Crystal	Symmetry	Method	Remark	Mixing enthalpy with respect to P4mm RbKMg2Bi2 and P4mm RbKMg2Sb2 [meV/atom]
Rb2K2Mg4Bi3Sb	#107	HSE06	doubtful: it includes the strain energy of another functional's geometry	1.272